Computed values

| formula | space group | functional | remark | result |
|---|---|---|---|---|
| AgCuCdSnSe4 | I-4 | r2SCAN with spin–orbit coupling | The undoped crystal's own electrons and holes change the coefficient by 10 μV/K or more up to 10¹⁹ per cm³ at 300 K, up to 10²⁰ at 600 K and up to 10²⁰ at 900 K, and the second set's often at heavier doping and lower temperature too. Those values, of which some even have their sign reversed, hang on the gap, and on giving electrons and holes the same relaxation time. r2SCAN usually makes a gap too narrow. HSE06 gives these bands a gap of 0.56 eV | undoped conductivity over relaxation time (a, 300 K) 0.51 ×10¹⁸ per Ω m s; undoped conductivity over relaxation time (a, 600 K) 1.5 ×10¹⁸ per Ω m s; undoped conductivity over relaxation time (a, 900 K) 3.0 ×10¹⁸ per Ω m s; undoped conductivity over relaxation time (c, 300 K) 0.32 ×10¹⁸ per Ω m s; undoped conductivity over relaxation time (c, 600 K) 1.1 ×10¹⁸ per Ω m s; undoped conductivity over relaxation time (c, 900 K) 2.3 ×10¹⁸ per Ω m s |
| Au2BaS3SeSn | #1 | r2SCAN with spin–orbit coupling | The undoped crystal's own electrons and holes change the coefficient by 10 μV/K or more up to 10¹⁸ per cm³ at 900 K, and the second set's often at heavier doping and lower temperature too. Those values hang on the gap, and on giving electrons and holes the same relaxation time. r2SCAN usually makes a gap too narrow. HSE06 gives these bands a gap of 1.42 eV | undoped conductivity over relaxation time (best conducting, 600 K) 0.00031 ×10¹⁸ per Ω m s; undoped conductivity over relaxation time (best conducting, 900 K) 0.013 ×10¹⁸ per Ω m s; undoped conductivity over relaxation time (second, 600 K) 0.00024 ×10¹⁸ per Ω m s; undoped conductivity over relaxation time (second, 900 K) 0.0097 ×10¹⁸ per Ω m s; undoped conductivity over relaxation time (third, 600 K) 0.00023 ×10¹⁸ per Ω m s; undoped conductivity over relaxation time (third, 900 K) 0.0094 ×10¹⁸ per Ω m s |
| RuSiTi | #62 | r2SCAN with spin–orbit coupling | The undoped crystal's own electrons and holes change the coefficient by 10 μV/K or more up to 10²¹ per cm³ at 300 K, up to 10²¹ at 600 K and up to 10²¹ at 900 K, and the second set's often at heavier doping and lower temperature too. Those values, of which some even have their sign reversed, hang on the overlap, and on giving electrons and holes the same relaxation time. HSE06 gives these bands no gap | undoped conductivity over relaxation time (300 K) 37 ×10¹⁸ per Ω m s; undoped conductivity over relaxation time (600 K) 42 ×10¹⁸ per Ω m s; undoped conductivity over relaxation time (900 K) 50 ×10¹⁸ per Ω m s |
| La3O6Sn | #36 | r2SCAN with spin–orbit coupling | The undoped crystal's own electrons and holes change the coefficient by 10 μV/K or more up to 10²⁰ per cm³ at 300 K, up to 10²⁰ at 600 K and up to 10²¹ at 900 K, and the second set's often at heavier doping and lower temperature too. Those values, of which some even have their sign reversed, hang on the overlap, and on giving electrons and holes the same relaxation time. r2SCAN can close a real gap. HSE06 gives these bands no gap | undoped conductivity over relaxation time (300 K) 30 ×10¹⁸ per Ω m s; undoped conductivity over relaxation time (600 K) 33 ×10¹⁸ per Ω m s; undoped conductivity over relaxation time (900 K) 34 ×10¹⁸ per Ω m s |
| Te3Zr | #11 | HSE06 with spin–orbit coupling | - | undoped conductivity over relaxation time (300 K) 230 ×10¹⁸ per Ω m s; undoped conductivity over relaxation time (600 K) 230 ×10¹⁸ per Ω m s; undoped conductivity over relaxation time (900 K) 230 ×10¹⁸ per Ω m s |
| Cs2Pd3Se4 | Fmmm | HSE06 with spin–orbit coupling | - | undoped conductivity over relaxation time (900 K) 0.00022 ×10¹⁸ per Ω m s |
| InP3Si | #62 | r2SCAN with spin–orbit coupling | The undoped crystal's own electrons and holes change the coefficient by 10 μV/K or more up to 10¹⁸ per cm³ at 300 K, up to 10¹⁹ at 600 K and up to 10²⁰ at 900 K, and the second set's often at heavier doping and lower temperature too. Those values, of which some even have their sign reversed, hang on the gap, and on giving electrons and holes the same relaxation time. r2SCAN usually makes a gap too narrow. HSE06 gives these bands a gap of 0.50 eV | undoped conductivity over relaxation time (300 K) 0.069 ×10¹⁸ per Ω m s; undoped conductivity over relaxation time (600 K) 0.98 ×10¹⁸ per Ω m s; undoped conductivity over relaxation time (900 K) 3.1 ×10¹⁸ per Ω m s |
| BaCu2S4Sn | #152 | r2SCAN with spin–orbit coupling | The undoped crystal's own electrons and holes change the coefficient by 10 μV/K or more up to 10¹⁹ per cm³ at 900 K, and the second set's often at heavier doping and lower temperature too. Those values, of which some even have their sign reversed, hang on the gap, and on giving electrons and holes the same relaxation time. r2SCAN usually makes a gap too narrow. HSE06 gives these bands a gap of 1.60 eV | undoped conductivity over relaxation time (600 K) 0.0030 ×10¹⁸ per Ω m s; undoped conductivity over relaxation time (900 K) 0.062 ×10¹⁸ per Ω m s |
| Ag2BaS3SnTe | #1 | r2SCAN with spin–orbit coupling | The undoped crystal's own electrons and holes change the coefficient by 10 μV/K or more up to 10¹⁸ per cm³ at 900 K, and the second set's often at heavier doping and lower temperature too. Those values hang on the gap, and on giving electrons and holes the same relaxation time. r2SCAN usually makes a gap too narrow. HSE06 gives these bands a gap of 1.31 eV | undoped conductivity over relaxation time (600 K) 0.0010 ×10¹⁸ per Ω m s; undoped conductivity over relaxation time (900 K) 0.029 ×10¹⁸ per Ω m s |
| In2SiTe6 | C2/c | r2SCAN with spin–orbit coupling | The undoped crystal's own electrons and holes change the coefficient by 10 μV/K or more up to 10¹⁹ per cm³ at 900 K, and the second set's often at heavier doping and lower temperature too. Those values, of which some even have their sign reversed, hang on the gap, and on giving electrons and holes the same relaxation time. r2SCAN usually makes a gap too narrow. HSE06 gives these bands a gap of 1.22 eV | undoped conductivity over relaxation time (600 K) 0.0022 ×10¹⁸ per Ω m s; undoped conductivity over relaxation time (900 K) 0.057 ×10¹⁸ per Ω m s |
| CaP2Zn2 | #164 | HSE06 with spin–orbit coupling | - | undoped conductivity over relaxation time (900 K) 0.0010 ×10¹⁸ per Ω m s |
| BiFS2Sr | #129 | r2SCAN with spin–orbit coupling | The undoped crystal's own electrons and holes change the coefficient by 10 μV/K or more up to 10¹⁸ per cm³ at 600 K and up to 10¹⁹ at 900 K, and the second set's often at heavier doping and lower temperature too. Those values, of which some even have their sign reversed, hang on the gap, and on giving electrons and holes the same relaxation time. r2SCAN usually makes a gap too narrow. HSE06 gives these bands a gap of 0.70 eV | undoped conductivity over relaxation time (a, 300 K) 0.00080 ×10¹⁸ per Ω m s; undoped conductivity over relaxation time (a, 600 K) 0.21 ×10¹⁸ per Ω m s; undoped conductivity over relaxation time (a, 900 K) 1.5 ×10¹⁸ per Ω m s; undoped conductivity over relaxation time (c, 900 K) 0.0012 ×10¹⁸ per Ω m s |
| GeI2La2 | #166 | r2SCAN with spin–orbit coupling | The undoped crystal's own electrons and holes change the coefficient by 10 μV/K or more up to 10¹⁹ per cm³ at 600 K and up to 10²⁰ at 900 K, and the second set's often at heavier doping and lower temperature too. Those values, of which some even have their sign reversed, hang on the gap, and on giving electrons and holes the same relaxation time. r2SCAN usually makes a gap too narrow. HSE06 gives these bands a gap of 0.60 eV | undoped conductivity over relaxation time (a, 300 K) 0.00031 ×10¹⁸ per Ω m s; undoped conductivity over relaxation time (a, 600 K) 0.18 ×10¹⁸ per Ω m s; undoped conductivity over relaxation time (a, 900 K) 1.8 ×10¹⁸ per Ω m s; undoped conductivity over relaxation time (c, 300 K) 7.7e-06 ×10¹⁸ per Ω m s; undoped conductivity over relaxation time (c, 600 K) 0.0025 ×10¹⁸ per Ω m s; undoped conductivity over relaxation time (c, 900 K) 0.018 ×10¹⁸ per Ω m s |
| S6Sn2Te | #162 | HSE06 with spin–orbit coupling | - | undoped conductivity over relaxation time (a, 900 K) 0.0034 ×10¹⁸ per Ω m s; undoped conductivity over relaxation time (c, 900 K) 0.0017 ×10¹⁸ per Ω m s |
| γ-GaSe | R3m | HSE06 with spin–orbit coupling | - | undoped conductivity over relaxation time (900 K) 0.00010 ×10¹⁸ per Ω m s |
| NaCl-type DySb | - | HSE06 | - | undoped conductivity over relaxation time (300 K) 120 ×10¹⁸ per Ω m s; undoped conductivity over relaxation time (600 K) 120 ×10¹⁸ per Ω m s; undoped conductivity over relaxation time (900 K) 120 ×10¹⁸ per Ω m s |
| BCuSe2 | #12 | r2SCAN with spin–orbit coupling | The undoped crystal's own electrons and holes change the coefficient by 10 μV/K or more up to 10²¹ per cm³ at 300 K, up to 10²¹ at 600 K and up to 10²¹ at 900 K, and the second set's often at heavier doping and lower temperature too. Those values hang on the overlap, and on giving electrons and holes the same relaxation time. r2SCAN can close a real gap | undoped conductivity over relaxation time (third, 300 K) 35 ×10¹⁸ per Ω m s; undoped conductivity over relaxation time (third, 600 K) 37 ×10¹⁸ per Ω m s; undoped conductivity over relaxation time (third, 900 K) 40 ×10¹⁸ per Ω m s |
| Pd3TlH | Pm-3m | r2SCAN with spin–orbit coupling | The undoped crystal's own electrons and holes change the coefficient by 10 μV/K or more up to 10²¹ per cm³ at 300 K, up to 10²¹ at 600 K and up to 10²¹ at 900 K, and the second set's often at heavier doping and lower temperature too. Those values hang on the overlap, and on giving electrons and holes the same relaxation time. r2SCAN can close a real gap. HSE06 gives these bands no gap | undoped conductivity over relaxation time (300 K) 140 ×10¹⁸ per Ω m s; undoped conductivity over relaxation time (600 K) 140 ×10¹⁸ per Ω m s; undoped conductivity over relaxation time (900 K) 140 ×10¹⁸ per Ω m s |
| Ag3AsO4 | C2/c | r2SCAN with spin–orbit coupling | The undoped crystal's own electrons and holes change the coefficient by 10 μV/K or more up to 10¹⁹ per cm³ at 600 K and up to 10²⁰ at 900 K, and the second set's often at heavier doping and lower temperature too. Those values, of which some even have their sign reversed, hang on the gap, and on giving electrons and holes the same relaxation time. r2SCAN usually makes a gap too narrow. HSE06 gives these bands a gap of 1.28 eV | undoped conductivity over relaxation time (300 K) 0.0025 ×10¹⁸ per Ω m s; undoped conductivity over relaxation time (600 K) 0.23 ×10¹⁸ per Ω m s; undoped conductivity over relaxation time (900 K) 1.3 ×10¹⁸ per Ω m s |
| Rh3Si2Y | #191 | HSE06 with spin–orbit coupling | - | undoped conductivity over relaxation time (300 K) 610 ×10¹⁸ per Ω m s; undoped conductivity over relaxation time (600 K) 630 ×10¹⁸ per Ω m s; undoped conductivity over relaxation time (900 K) 640 ×10¹⁸ per Ω m s |
| Cd8SeTe7 | #216 | r2SCAN with spin–orbit coupling | The undoped crystal's own electrons and holes change the coefficient by 10 μV/K or more up to 10¹⁸ per cm³ at 900 K, and the second set's often at heavier doping and lower temperature too. Those values hang on the gap, and on giving electrons and holes the same relaxation time. r2SCAN usually makes a gap too narrow. HSE06 gives these bands a gap of 1.12 eV | undoped conductivity over relaxation time (600 K) 0.0019 ×10¹⁸ per Ω m s; undoped conductivity over relaxation time (900 K) 0.041 ×10¹⁸ per Ω m s |
| AsSb3Sn2Zn2 | #5 | r2SCAN with spin–orbit coupling | The undoped crystal's own electrons and holes change the coefficient by 10 μV/K or more up to 10¹⁸ per cm³ at 300 K, up to 10¹⁹ at 600 K and up to 10²⁰ at 900 K, and the second set's often at heavier doping and lower temperature too. Those values, of which some even have their sign reversed, hang on the gap, and on giving electrons and holes the same relaxation time. r2SCAN usually makes a gap too narrow. HSE06 gives these bands a gap of 0.35 eV | undoped conductivity over relaxation time (third, 300 K) 0.14 ×10¹⁸ per Ω m s; undoped conductivity over relaxation time (third, 600 K) 0.77 ×10¹⁸ per Ω m s; undoped conductivity over relaxation time (third, 900 K) 2.0 ×10¹⁸ per Ω m s |
| chalcopyrite-type GeP2Zn | - | HSE06 with spin–orbit coupling | - | undoped conductivity over relaxation time (900 K) 9e-05 ×10¹⁸ per Ω m s |
| AgInTe3Zn | #8 | HSE06 with spin–orbit coupling | - | undoped conductivity over relaxation time (best conducting, 600 K) 0.00071 ×10¹⁸ per Ω m s; undoped conductivity over relaxation time (best conducting, 900 K) 0.023 ×10¹⁸ per Ω m s; undoped conductivity over relaxation time (second, 600 K) 0.00050 ×10¹⁸ per Ω m s; undoped conductivity over relaxation time (second, 900 K) 0.016 ×10¹⁸ per Ω m s; undoped conductivity over relaxation time (third, 600 K) 0.00041 ×10¹⁸ per Ω m s; undoped conductivity over relaxation time (third, 900 K) 0.013 ×10¹⁸ per Ω m s |
| Cl2La3Si3 | #12 | HSE06 with spin–orbit coupling | - | undoped conductivity over relaxation time (third, 300 K) 11 ×10¹⁸ per Ω m s; undoped conductivity over relaxation time (third, 600 K) 9.6 ×10¹⁸ per Ω m s; undoped conductivity over relaxation time (third, 900 K) 8.8 ×10¹⁸ per Ω m s |
| AsCaPSrZn | #36 | r2SCAN with spin–orbit coupling | The undoped crystal's own electrons and holes change the coefficient by 10 μV/K or more up to 10¹⁸ per cm³ at 900 K, and the second set's often at heavier doping and lower temperature too. Those values hang on the gap, and on giving electrons and holes the same relaxation time. r2SCAN usually makes a gap too narrow. HSE06 gives these bands a gap of 1.39 eV | undoped conductivity over relaxation time (a, 600 K) 0.00019 ×10¹⁸ per Ω m s; undoped conductivity over relaxation time (a, 900 K) 0.012 ×10¹⁸ per Ω m s; undoped conductivity over relaxation time (b, 600 K) 4.6e-05 ×10¹⁸ per Ω m s; undoped conductivity over relaxation time (b, 900 K) 0.0029 ×10¹⁸ per Ω m s; undoped conductivity over relaxation time (c, 600 K) 7.4e-05 ×10¹⁸ per Ω m s; undoped conductivity over relaxation time (c, 900 K) 0.0050 ×10¹⁸ per Ω m s |
| LaOPZn | #129 | r2SCAN with spin–orbit coupling | The undoped crystal's own electrons and holes change the coefficient by 10 μV/K or more up to 10¹⁸ per cm³ at 900 K, and the second set's often at heavier doping and lower temperature too. Those values hang on the gap, and on giving electrons and holes the same relaxation time. r2SCAN usually makes a gap too narrow. HSE06 gives these bands a gap of 1.40 eV | undoped conductivity over relaxation time (a, 600 K) 0.0015 ×10¹⁸ per Ω m s; undoped conductivity over relaxation time (a, 900 K) 0.050 ×10¹⁸ per Ω m s; undoped conductivity over relaxation time (c, 600 K) 0.00023 ×10¹⁸ per Ω m s; undoped conductivity over relaxation time (c, 900 K) 0.0067 ×10¹⁸ per Ω m s |
| HfMgN4Sc2 | #10 | HSE06 with spin–orbit coupling | - | undoped conductivity over relaxation time (best conducting, 600 K) 0.0059 ×10¹⁸ per Ω m s; undoped conductivity over relaxation time (best conducting, 900 K) 0.12 ×10¹⁸ per Ω m s; undoped conductivity over relaxation time (second, 600 K) 0.0057 ×10¹⁸ per Ω m s; undoped conductivity over relaxation time (second, 900 K) 0.12 ×10¹⁸ per Ω m s; undoped conductivity over relaxation time (third, 600 K) 0.0019 ×10¹⁸ per Ω m s; undoped conductivity over relaxation time (third, 900 K) 0.038 ×10¹⁸ per Ω m s |
| Bi2Ni4Sb2Ti3 | #121 | r2SCAN with spin–orbit coupling | The undoped crystal's own electrons and holes change the coefficient by 10 μV/K or more up to 10¹⁹ per cm³ at 600 K and up to 10²⁰ at 900 K, and the second set's often at heavier doping and lower temperature too. Those values, of which some even have their sign reversed, hang on the gap, and on giving electrons and holes the same relaxation time. HSE06 gives these bands a gap of 0.63 eV | undoped conductivity over relaxation time (300 K) 7.2e-05 ×10¹⁸ per Ω m s; undoped conductivity over relaxation time (600 K) 0.044 ×10¹⁸ per Ω m s; undoped conductivity over relaxation time (900 K) 0.47 ×10¹⁸ per Ω m s |
| AlC3Y3 | #51 | HSE06 with spin–orbit coupling | - | undoped conductivity over relaxation time (300 K) 250 ×10¹⁸ per Ω m s; undoped conductivity over relaxation time (600 K) 250 ×10¹⁸ per Ω m s; undoped conductivity over relaxation time (900 K) 250 ×10¹⁸ per Ω m s |
| CuSmSn | #186 | r2SCAN with spin–orbit coupling | The undoped crystal's own electrons and holes change the coefficient by 10 μV/K or more up to 10²⁰ per cm³ at 300 K, up to 10²⁰ at 600 K and up to 10²¹ at 900 K, and the second set's often at heavier doping and lower temperature too. Those values, of which some even have their sign reversed, hang on the overlap, and on giving electrons and holes the same relaxation time. r2SCAN can close a real gap. In the DFT code and without spin-orbit coupling, HSE06 gives these bands no gap | undoped conductivity over relaxation time (a, 300 K) 84 ×10¹⁸ per Ω m s; undoped conductivity over relaxation time (a, 600 K) 84 ×10¹⁸ per Ω m s; undoped conductivity over relaxation time (a, 900 K) 85 ×10¹⁸ per Ω m s; undoped conductivity over relaxation time (c, 300 K) 28 ×10¹⁸ per Ω m s; undoped conductivity over relaxation time (c, 600 K) 29 ×10¹⁸ per Ω m s; undoped conductivity over relaxation time (c, 900 K) 32 ×10¹⁸ per Ω m s |
| N2SZr2 | #194 | r2SCAN with spin–orbit coupling | The undoped crystal's own electrons and holes change the coefficient by 10 μV/K or more up to 10¹⁸ per cm³ at 900 K, and the second set's often at heavier doping and lower temperature too. Those values hang on the gap, and on giving electrons and holes the same relaxation time. r2SCAN usually makes a gap too narrow. HSE06 gives these bands a gap of 1.43 eV | undoped conductivity over relaxation time (a, 600 K) 0.00074 ×10¹⁸ per Ω m s; undoped conductivity over relaxation time (a, 900 K) 0.024 ×10¹⁸ per Ω m s; undoped conductivity over relaxation time (c, 600 K) 0.00057 ×10¹⁸ per Ω m s; undoped conductivity over relaxation time (c, 900 K) 0.017 ×10¹⁸ per Ω m s |